{"compound": "Mg2Ge2PSb3", "space_group": "C2", "method": "optB86b-vdW", "CBM effective mass [m0]": 0.06}
{"compound": "C₁₀H₁₀FeN₄O₁₀", "space_group": "P1̄, No. 2", "system": "at 4.5 GPa", "method": "optB88-vdW", "remark": "doubtful: the gap is so narrow that the bands may be inverted", "CBM effective mass [m0]": 3.34}
{"compound": "MgZnSn2O6", "space_group": "R3", "method": "BEEF-vdW", "CBM effective mass [m0]": 0.23}
{"compound": "Au₂BaSiTe₄", "space_group": "I222, No. 23", "method": "DFT-HSE06", "CBM effective mass [m0]": 0.36}